Computed values

Cs2PdI2Cl2 (Cmmm) by r2SCAN+rVV10 shifted to the HSE06 gap → computed onset above band gap 0.83 eV, onset of direct absorption at 10 per μm 3.10 eV, direct absorption at 589 nm 0.00 per μm, efficiency of an ideal solar cell 0.5 μm thick by direct absorption 4.4 %